Simulation summary

With r2SCAN+rVV10, we obtain for MgZnSe2 (space group Pmn21, orthorhombic) (at 600 K) a lattice thermal conductivity along the a axis within a single 100 nm grain of 4.0 W/mK, a b-axis lattice thermal conductivity of a single 100 nm grain of 3.2 W/mK and a c-axis κph within one 100 nm crystallite of 3.2 W/mK.
With r2SCAN, we obtain for Ca3PN (space group Pnma, orthorhombic) (at 300 K) a lattice thermal conductivity along the a axis within a single 100 nm grain of 2.4 W/mK, a b-axis lattice thermal conductivity of a single 100 nm grain of 2.8 W/mK and a c-axis κph within one 100 nm crystallite of 2.6 W/mK.
Calculations on Y2NiPdO6 (space group P21/c, monoclinic) (at 600 K) with r2SCAN+U yield a lattice thermal conductivity along the a axis within a single 100 nm grain of 2.2 W/mK, a b-axis lattice thermal conductivity of a single 100 nm grain of 2.6 W/mK and a c-axis κph within one 100 nm crystallite of 2.2 W/mK.
With r2SCAN+rVV10, we obtain for wurtzite gallium(III) antimonide (space group P63mc, hexagonal) (at 300 K) a lattice thermal conductivity along the a axis within a single 100 nm grain of 10 W/mK, a b-axis lattice thermal conductivity of a single 100 nm grain of 10 W/mK and a c-axis κph within one 100 nm crystallite of 9.1 W/mK.
With r2SCAN, we obtain for SrSi7N10 (space group Pc, monoclinic) (at 300 K) a lattice thermal conductivity along the a axis within a single 100 nm grain of 3.2 W/mK, a b-axis lattice thermal conductivity of a single 100 nm grain of 3.2 W/mK and a c-axis κph within one 100 nm crystallite of 4.2 W/mK.
With r2SCAN, we obtain for BaSbO2Cl (space group Cmcm, orthorhombic) (at 600 K) a lattice thermal conductivity along the a axis within a single 100 nm grain of 1.4 W/mK, a b-axis lattice thermal conductivity of a single 100 nm grain of 0.65 W/mK and a c-axis κph within one 100 nm crystallite of 3.3 W/mK.
With r2SCAN, we obtain for CaGe(PO4)2 (space group C2/c) (at 300 K) a lattice thermal conductivity along the a axis within a single 100 nm grain of 2.1 W/mK, a b-axis lattice thermal conductivity of a single 100 nm grain of 4.7 W/mK and a c-axis κph within one 100 nm crystallite of 2.9 W/mK.
With r2SCAN, we obtain for LiRaYS3 (space group Cmcm, orthorhombic) (at 600 K) a lattice thermal conductivity along the a axis within a single 100 nm grain of 1.5 W/mK, a b-axis lattice thermal conductivity of a single 100 nm grain of 0.59 W/mK and a c-axis κph within one 100 nm crystallite of 1.2 W/mK.
With r2SCAN+rVV10, we obtain for BSeF (space group R3m) (at 600 K) a c-axis κph within one 100 nm crystallite of 0.93 W/mK.
With r2SCAN, we obtain for RbEuO2 (space group R-3m, rhombohedral) (at 600 K) a lattice thermal conductivity along the a axis within a single 100 nm grain of 3.2 W/mK, a b-axis lattice thermal conductivity of a single 100 nm grain of 3.2 W/mK and a c-axis κph within one 100 nm crystallite of 1.5 W/mK.
Calculations on C3S (space group P63mc, hexagonal) (at 600 K) with r2SCAN yield a lattice thermal conductivity along the a axis within a single 100 nm grain of 1.8 W/mK, a b-axis lattice thermal conductivity of a single 100 nm grain of 1.8 W/mK and a c-axis κph within one 100 nm crystallite of 1.9 W/mK.
Calculations on rhombohedral yttrium oxide chloride (at 300 K) with r2SCAN+rVV10 yield a lattice thermal conductivity along the a axis within a single 100 nm grain of 12 W/mK, a b-axis lattice thermal conductivity of a single 100 nm grain of 12 W/mK and a c-axis κph within one 100 nm crystallite of 0.87 W/mK.
Calculations on HfP2S6 (space group R3) (at 600 K) with r2SCAN+rVV10 yield a lattice thermal conductivity along the a axis within a single 100 nm grain of 2.4 W/mK, a b-axis lattice thermal conductivity of a single 100 nm grain of 2.4 W/mK and a c-axis κph within one 100 nm crystallite of 0.52 W/mK.
With r2SCAN+rVV10, we obtain for Sr4Te3Se (space group P2/c) (at 600 K) a lattice thermal conductivity along the a axis within a single 100 nm grain of 2.1 W/mK, a b-axis lattice thermal conductivity of a single 100 nm grain of 2.0 W/mK and a c-axis κph within one 100 nm crystallite of 2.1 W/mK.
Calculations on Sr4Cu2WMoO12 (space group P4/m, tetragonal) (at 300 K) with r2SCAN yield a lattice thermal conductivity along the a axis within a single 100 nm grain of 2.1 W/mK, a b-axis lattice thermal conductivity of a single 100 nm grain of 2.1 W/mK and a c-axis κph within one 100 nm crystallite of 1.7 W/mK.
With r2SCAN+rVV10, we obtain for SiAsTe3 (space group R-3, rhombohedral) (at 300 K) a lattice thermal conductivity along the a axis within a single 100 nm grain of 1.6 W/mK, a b-axis lattice thermal conductivity of a single 100 nm grain of 1.6 W/mK and a c-axis κph within one 100 nm crystallite of 0.40 W/mK.